Computed values

Formula; Symmetry; Case; Theory; Density of states within about 0.2 eV of the Fermi energy [states/eV per atom]
CaPd2As2; I4/mmm, no. 139; lattice fixed to that of SrPd2As2; PBE; 0.397